## Cu6Sn5(110)/InI(111)
r2SCAN+rVV10 results
remark: this method failed a lab check: work of separation
work of separation: 0.60 J/m²